{"compound": "RbTlCuBr4", "space_group": "P-1, no. 2", "method": "hybrid DFT (HSE06)", "calculated bandgap [eV]": 1.54}
{"compound": "Cs2RbAg2F7", "space_group": "I4/mmm, no. 139", "method": "DFT (r2SCAN)", "net magnetic moment μ [μB/atom]": 0.00}
{"compound": "BiO(IO3)", "space_group": "Pca21", "system": "Zr on Bi's site, in equilibrium with the phases into which the crystal would decompose", "method": "r²SCAN+rVV10 with HSE06 band edges", "formation energy (E_F = E_g/2) [eV]": 1.58}
{"compound": "Sr3In2Ga9", "space_group": "Immm, no. 71", "method": "DFT (r2SCAN)", "free-carrier plasma energy without interband screening [eV]": 4.79, "smallest principal value of unscreened ħω_p [eV]": 4.29, "lowest volume plasmon energy E_p [eV]": 12.49, "Q_LSP (−ε′/ε″) at 633 nm": 0.13, "solar absorptance at zero transmittance [%]": 33, "fraction of daylight transmitted by a 10-nm-thick film [%]": 17}
{"compound": "ErMn6Ge6", "space_group": "P6/mmm, no. 191", "method": "DFT (r2SCAN)", "Er 5d PDOS per atom integrated over occupied states": 2.5, "DOS-weighted average of E − E_F over occupied Er 5d states [eV]": -3.20, "Mn 3d PDOS per atom integrated over occupied states": 5.9, "DOS-weighted average of E − E_F over occupied Mn 3d states [eV]": -2.08, "Ge 4s PDOS per atom integrated over occupied states": 1.4, "DOS-weighted average of E − E_F over occupied Ge 4s states [eV]": -8.98}
{"compound": "Rb4KZn3F12", "space_group": "Im-3m, no. 229", "method": "hybrid DFT (HSE06)", "calculated spin-resolved band gap (one channel) [eV]": 7.66}
{"compound": "Ba2Au3GaSn4", "space_group": "P-4m2, no. 115", "method": "DFT (r2SCAN)", "free-carrier plasma energy without interband screening [eV]": 4.25, "smallest principal value of unscreened ħω_p [eV]": 2.56, "lowest volume plasmon energy E_p [eV]": 11.31, "Q_LSP (−ε′/ε″) at 633 nm": 0.08, "solar absorptance at zero transmittance [%]": 40, "fraction of daylight transmitted by a 10-nm-thick film [%]": 28}
{"compound": "ordered W1.5Mo1.5Al", "space_group": "R32, no. 155", "method": "PET-MAD-S 1.6 (machine-learned potential)", "lowest Γ-point phonon frequency excluding acoustic modes (imaginary reported as negative) [cm⁻¹]": 118.9}